Calculated properties

Ga4AlAs5 (R3m)
functional: DFT (PBEsol)
unit cell volume (hexagonal axes): 681.0 Å³
number of atoms in the cell: 30

β′-AgZn
functional: DFT (PBEsol)
unit-cell volume (Z = 1): 30.29 Å³
volume per atom: 15.14 Å³

orthorhombic WTa3Si4 (Pmm2, orthorhombic)
functional: PET-MAD-S 1.6 (machine-learned potential)
remark: doubtful: it relaxed to a cell whose proportions differ from the given one's by over 8%
volume of the unit cell (8 atoms): 122.3 Å³

rock-salt BP
functional: GFN1-xTB (tight binding)
unit cell volume: 84.40 Å³
number of atoms in the cell: 8
volume per atom: 10.55 Å³

In4AlGaP4Sb2 (P1)
functional: DFT (PBEsol)
volume of the conventional unit cell: 314.1 Å³
number of atoms in the cell: 12

rhombohedral Ca2Ag11Al6 (R-3m, rhombohedral)
functional: r2SCAN meta-GGA
volume of the unit cell (hexagonal axes, 57 atoms): 1052 Å³
volume per atom: 18.45 Å³

Ir7Ge2Si2 (P3m1)
functional: r2SCAN meta-GGA
unit cell volume: 167.1 Å³
number of formula units Z: 1

Al6S7 (P21/m)
functional: DFT (PBEsol)
unit cell volume (26 atoms): 462.9 Å³

hexagonal Ta6AlGaP (P-6, hexagonal)
functional: HSE06 hybrid DFT
unit cell volume: 149.6 Å³
number of formula units Z: 1

trigonal SrGaGeH (P3m1, trigonal)
functional: HSE06 hybrid DFT
cell volume V: 77.04 Å³
number of formula units Z: 1

tetragonal Mg3H2Cl4 (I4/mmm, tetragonal)
functional: MACE-MPA-0 (machine-learned potential)
unit cell volume (18 atoms): 402.3 Å³

ZrUS2Se2 (Pmn21)
functional: r2SCAN meta-GGA
volume of the conventional unit cell: 249.7 Å³
number of formula units Z: 2